Simulation summary

When orthorhombic Li$_2$GeI$_4$ [Imma, no. 74] is calculated with r²SCAN, the D$_{calc}$ is 4.24 g/cm3, the energy above the lowest-energy combination of other phases is 24 meV/atom and the cohesive energy is 2.63 eV/atom. We ran GGA-PBEsol on cubic WRu$_2$Ag intermetallic [Fm$\bar{3}$m, no. 225] and found that its D$_{calc}$ is 13.98 g/cm3, its mean NN distance is 2.670 Å, its lattice parameter a is 6.167 Å and its mean Ag-site bond distance (CN = 8) is 2.670 Å. We ran r²SCAN on orthorhombic sodium cobalt hydride (Na$_2$CoH$_5$) [Fmm2, no. 42] and found that its D$_{calc}$ is 2.04 g/cm3 and its cohesive energy is 2.38 eV/atom. We ran r²SCAN on orthorhombic CuYTeSe [Pnma, no. 62] and found that its D$_{calc}$ is 5.74 g/cm3, its energy above the lowest-energy combination of other phases is 41 meV/atom and its cohesive energy is 4.45 eV/atom. We ran r²SCAN on Ba4Bi2I [I-42d] and found that its D$_{calc}$ is 5.97 g/cm3, its cohesive energy is 3.30 eV/atom and its Fermi-level density of states is 0.54 per eV per atom. We ran r2SCAN+U on HgMnV2O6 [I4/mmm] and found that its D$_{calc}$ is 2.95 g/cm3 and its energy above the lowest-energy combination of other phases is 87 meV/atom. We ran GGA-PBE on trigonal InSbTe [P3m1, no. 156] and found that its D$_{calc}$ is 6.65 g/cm3, its energy above the lowest-energy combination of other phases is 215 meV/atom, its cohesive energy is 2.49 eV/atom and its Fermi-level density of states is 0.64 per eV per atom. When monoclinic sodium beryllium tin fluoride (NaBeSnF$_7$) [P2$_1$/c, no. 14] is calculated with r2SCAN+rVV10, the D$_{calc}$ is 2.89 g/cm3 and the cohesive energy is 4.49 eV/atom. When rhombohedral Y$_6$TeO$_{12}$ [R$\bar{3}$, no. 148] is calculated with r²SCAN, the D$_{calc}$ is 5.49 g/cm3, the energy above the lowest-energy combination of other phases is -42 meV/atom and the cohesive energy is 6.62 eV/atom. When tetragonal calcium manganese carbide (CaMn$_2$C$_2$) [I4/mmm, no. 139] is calculated with r²SCAN, the D$_{calc}$ is 4.64 g/cm3, the energy above the lowest-energy combination of other phases is 90 meV/atom, the cohesive energy is 4.84 eV/atom and the Fermi-level density of states is 0.26 per eV per atom. We ran r2SCAN+rVV10 on rhombohedral silver molybdenum selenide (AgMo$_6$Se$_8$) [R$\bar{3}$, no. 148] and found that its D$_{calc}$ is 7.14 g/cm3, its energy above the lowest-energy combination of other phases is 52 meV/atom, its cohesive energy is 4.60 eV/atom and its Fermi-level density of states is 0.64 per eV per atom. When Y3GaN4 [P-4m2] is calculated with GGA-PBEsol, the D$_{calc}$ is 5.080 g/cm3, the mean NN distance is 2.162 Å, the lattice parameter a is 3.601 Å, the lattice constant c is 9.895 Å and the mean Y-site bond distance (CN = 4) is 2.241 Å. We ran r2SCAN+rVV10 on monoclinic lead lanthanum selenide (PbLa$_3$Se$_3$) [C2, no. 5] and found that its D$_{calc}$ is 7.21 g/cm3, its energy above the lowest-energy combination of other phases is 45 meV/atom and its cohesive energy is 5.34 eV/atom. We ran GGA-PBEsol on rhombohedral RuNiLaBaO$_6$ [R3, no. 146] and found that its D$_{calc}$ is 7.28 g/cm3. When cubic gold tin antimonide (AuSnSb) [P2$_1$3, no. 198] (non-spin-polarized) is calculated with r²SCAN, the D$_{calc}$ is 9.70 g/cm3, the cohesive energy is 3.18 eV/atom and the Fermi-level density of states is 0.32 per eV per atom. When monoclinic HgB$_2$S$_4$ [P2$_1$/c, no. 14] is calculated with r2SCAN+rVV10, the D$_{calc}$ is 4.04 g/cm3, the energy above the lowest-energy combination of other phases is 14 meV/atom and the cohesive energy is 4.06 eV/atom.